DFT results

HfZrNbPd (P4mm) by DFT-r2SCAN → number of 5d electrons per hafnium atom in filled states 2.9, mean energy of the filled hafnium 5d states measured from the Fermi level -1.95 eV, number of 4d electrons per zirconium atom in filled states 3.0, mean energy of the filled zirconium 4d states measured from the Fermi level -1.80 eV, number of 4d electrons per niobium atom in filled states 4.4, mean energy of the filled niobium 4d states measured from the Fermi level -1.45 eV
anosovite-type Ta₃N₅ (110)/rhombohedral NaN₃ (01-12) heterojunction by r2SCAN+rVV10 with HSE06 band edges → Ev(Ta₃N₅) - Ev(NaN₃) 1.74 eV, Ec(Ta₃N₅) - Ec(NaN₃) -1.26 eV
Y₃ScPt₁₂ (P4/mmm) by DFT-r2SCAN → E_f -1.1 eV/atom
Rb₂TiSe₂S (P-1) by r2SCAN+rVV10 → effective hole mass 14° away from the [11−1] direction 2.6 m0, effective hole mass 13° away from the [011] direction 5.5 m0, hole effective mass at 19° from the normal to the bc plane 10 m0
L10 VIr (P4/mmm), -0.5% biaxial strain in the (100) plane by DFT-PBEsol → lowest zone-centre optic mode frequency (negative when imaginary) 182.4 cm-1
Mn₆GeSi (P4/mmm) by DFT-r2SCAN (remark: metallic, and in good metals electrons carry most of the heat) → bulk/shear modulus ratio 1.17, longitudinal speed of sound 5.27 km s⁻¹, shear wave velocity 3.33 km s⁻¹, average speed of sound 3.67 km s⁻¹, θD 462 K, amorphous limit of the lattice thermal conductivity 1.2 W/m-K
NiAs-type ZrTe by DFT-r2SCAN → optical absorption per unit volume of a small spherical particle in water between 400 and 700 nm 18 μm²/μm³, optical absorption per unit volume of a small spherical particle in water between 700 and 1350 nm 5.5 μm²/μm³
M-fergusonite SmNbO₄ by DFT-r2SCAN → splitting of the top two valence bands 0.10 eV
AcMoO4 (I41/a) by r2SCAN+U → energy above the convex hull 15 meV atom⁻¹, mass density 6.97 g cm⁻³, formation enthalpy with spin-orbit coupling -2.848 eV/atom
GaAlBi₂ (I-42d) by r2SCAN+rVV10 → bulk elastic modulus 45 GPa
TaSiP (P4/nmm) by HSE03 → theoretical band gap Eg 0.0 eV
Pd₃Zn (Pm-3m) by DFT-r2SCAN → bare Drude plasma energy 6.20 eV, plasmonic quality factor −ε1/ε2 at 633 nm 0.46, solar absorptance αs (opaque) 30 %, visible light transmittance of a 10 nm film 25 %, average interband ε₂ between 800 and 2500 nm 36
CsRb₃In₂I₆ (C2/m) by r2SCAN+rVV10 → Bader volume averaged over Cs sites 40.1 Å3, Bader volume averaged over Rb sites 30.8 Å3, Bader volume averaged over In sites 34.9 Å3, Bader volume averaged over I sites 60.0 Å3
rock salt MgSe (Fm-3m), Si-for-Se substitution (Si_Se), 1 out of 27 by DFT-PBEsol → total spin magnetic moment of the cell 2 μB, largest atomic spin magnetic moment 0.736 μB
ZnIrTaO₆ (P4₂nm) by DFT-r2SCAN → bandgap pressure coefficient αP -2.8 meV/GPa, theoretical band gap volume deformation potential 0.60 eV, theoretical aV (lowest direct gap) -0.24 eV, slope of ln(magnetic moment) vs. ln(volume) 0.17, bulk modulus −V(∂P/∂V) 211 GPa
C₁₄H₁₂Br₂CdN₄S₂ (P-1) by r2SCAN+rVV10 → E_f -0.1 eV/atom
Pt₂CoAl (I4/mmm) by DFT-r2SCAN → magnetic polarization J 0.46 T, spin polarization P at the Fermi energy -9 %
amorphous Fe₇₉B₁₆C₅ alloy (at.%) by DFT-r2SCAN (remark: a learned potential made the glass) → ρ 7.340 g cm⁻³, mean number of nearest neighbours 12.095, average nearest-neighbor bond length 2.474 Å, formation energy per atom (E_form) 0.066 eV/atom
CoGaS₃ (R3m) by r2SCAN+rVV10 → E_f -0.6 eV/atom
Ag₆TeO₆ (R-3), conduction electrons by r2SCAN + SOC (remark: The undoped crystal's own electrons and holes change the coefficient by 10 μV/K or more up to 10¹⁹ per cm³ at 600 K and up to 10¹⁹ at 900 K, and the second set's often at heavier doping and lower temperature too. Those values hang on the gap, and on giving electrons and holes the same relaxation time. r2SCAN usually makes a gap too narrow. HSE06 gives these bands a gap of 1.20 eV) → 600 K Seebeck coefficient when doped to 1e+18 carriers per cubic centimeter -222 uV/K, 600 K Seebeck coefficient when doped to 1e+19 carriers per cubic centimeter -285 uV/K, 600 K Seebeck coefficient when doped to 1e+20 carriers per cubic centimeter -140 uV/K
Hg₄Te₃Se (Pmn2₁), (110) surface, HgSe termination above HgTe by r2SCAN+rVV10 → specific surface energy 0.2 J m-2
C₁₆H₁₆N₂O₅S (P-1) by r2SCAN+rVV10 → average net Bader charge per C atom 0.23 e, average net Bader charge per H atom 0.15 e, average net Bader charge per O atom -1.27 e, average net Bader charge per N atom -1.41 e, average net Bader charge per S atom 3.16 e
TaWSe₃Te (P3m1), +3% biaxial strain parallel to (0001), zero out-of-plane strain by TASK → density of states within about 0.2 eV of the Fermi energy 0.418 states/eV per atom
Cu₆AuSi₂ (C2/m) by DFT-r2SCAN → ε1 at 633 nm -2.9, ε2 at 633 nm 16